| Crystal | Symmetry | Functional | Result |
|---|---|---|---|
| WTi2S8 | Pm | rev-vdW-DF2 | unit cell volume 413.2 Å³; number of atoms in the cell 22 |
| Ir3ScB2 | P6/mmm | DFT-r2SCAN | unit cell volume 77.71 Å³; number of atoms in the cell 6; volume per atom 12.95 Å³ |
| Ti3Ta2Al15 | Fmmm | DFT-PBE | unit cell volume (Z = 4) 1275 Å³; volume per atom 15.94 Å³ |
| Ni3BiS2 | I4/mmm | DFT-r2SCAN | unit cell volume (12 atoms) 195.5 Å³ |
| MnCoNi2 | F-43m | DFT-PBE | unit cell volume 185.2 Å³; number of formula units Z 4 |
| Al2BiLaO6 | I-42m | MACE-MPA-0 (machine-learned potential) | unit cell volume (20 atoms) 223.7 Å³ |
| Al31Ba16BO64 | P1 | DFT-r2SCAN | unit cell volume (112 atoms) 1649 Å³ |
| metallic silver (Ag) | - | optB88-vdW | unit cell volume 72.03 Å³; number of atoms in the cell 4; volume per atom 18.01 Å³ |
| PbAuLa | P63mc | DFT-r2SCAN | unit cell volume (Z = 2) 164.1 Å³ |
| In2CuAgSe4 | I-4 | MACE-MPA-0 (machine-learned potential) | unit cell volume (Z = 2) 435.2 Å³ |
| Al2Ir2NiFeV2 | P-4m2 | DFT-r2SCAN | unit cell volume 104.2 Å³; number of formula units Z 1 |
| In3AsP2 | Cc | r²SCAN+rVV10 | unit cell volume (Z = 4) 631.7 Å³ |
| Ta5Si3As | P-1 | r²SCAN+rVV10 | unit cell volume 288.2 Å³; number of formula units Z 2 |
| InSbTe3 | R3m | PBE+D3(BJ) | unit cell volume (hexagonal axes) 458.0 Å³; number of formula units Z 3 |
| Zn5S3Te2 | C2 | SevenNet-0 (machine-learned potential) | unit cell volume 474.1 Å³; number of formula units Z 2 |
| Ru3Mo | P63/mmc | HISS | unit cell volume (8 atoms) 108.3 Å³ |
| Al2Ir2OsLa | Cmmm | DFT-r2SCAN | unit cell volume (Z = 2) 211.2 Å³ |
| RbGaBr4 | I41/a | r²SCAN+rVV10 | unit cell volume 835.9 Å³; number of formula units Z 4; volume per atom 34.83 Å³ |
| RuMnLaP2 | I-4m2 | SevenNet-l3i5 (machine-learned potential) | unit cell volume (10 atoms) 171.0 Å³ |
| BaRu2P2 | I4/mmm | DFT-PBE | unit cell volume (Z = 2) 200.8 Å³; volume per atom 20.08 Å³ |
| SrNb2S6 | C2/m | SevenNet-0 (machine-learned potential) | unit cell volume (Z = 2) 475.6 Å³; volume per atom 26.42 Å³ |
| IrErSi3 | I4mm | DFT-r2SCAN | unit cell volume (Z = 2) 169.9 Å³ |
| ZnIr3V2 | P4/mmm | DFT-r2SCAN | unit cell volume 82.51 Å³; number of formula units Z 1 |
| PtRh2Fe | I-4m2 | DFT-r2SCAN | unit cell volume 111.0 Å³; number of atoms in the cell 8 |
| AuMgF6 | C2/c | DFT-r2SCAN | unit cell volume 398.7 Å³; number of atoms in the cell 32 |
| TiHfSr2O6 | C2/m | DFT-PBE | unit cell volume (20 atoms) 261.2 Å³ |
| FeBaO2F | P4/mmm | DFT-r2SCAN | unit cell volume 65.95 Å³; number of atoms in the cell 5 |
| GaSi3P | Cc | DFT-r2SCAN | unit cell volume (20 atoms) 402.0 Å³ |
| BeMn4Zr2N2 | Ama2 | r²SCAN+rVV10 | unit cell volume (36 atoms) 458.6 Å³ |
| mercurous sulphate (Hg2SO4) | P2/c | MACE-MPA-0+D3(BJ) (machine-learned potential) | unit cell volume (14 atoms) 242.9 Å³; volume per atom 17.35 Å³ |
| Zr2RuPtNi2Si4 | C222 | DFT-r2SCAN | unit cell volume 292.3 Å³; number of atoms in the cell 20 |
| Ga3As2Sb | I-4m2 | PBEsol+D3 | unit cell volume 292.6 Å³; number of atoms in the cell 12 |